Simulation summary

1. WAl₆ (Cmcm): r²SCAN energy above hull (E_hull) 125 meV/atom, atomization energy per atom 4.25 eV atom⁻¹, Fermi-level density of states 0.36 per eV per atom, unrenormalised electronic heat capacity coefficient 6.02 mJ/(mol K²), ρ 4.90 g/cm³, formation enthalpy with spin-orbit coupling -0.022 eV atom⁻¹
2. YRh₄P₃ (P4/mmm), lattice fixed to that of CaRh₄P₃: PBEsol+DMFT electronic specific heat coefficient 9.416 mJ/(mol K²)
3. L12 niobium trialuminide (NbAl3): PBEsol+DMFT electronic specific heat coefficient 5.328 mJ/(mol K²)
4. Hg₄TeS₃ (Pmn2₁): r²SCAN+rVV10 energy above hull (E_hull) 46 meV/atom, atomization energy per atom 2.01 eV atom⁻¹, Fermi-level density of states 0.004 per eV per atom, unrenormalised electronic heat capacity coefficient 0.072 mJ/(mol K²), ρ 7.70 g/cm³, formation enthalpy with spin-orbit coupling -0.188 eV atom⁻¹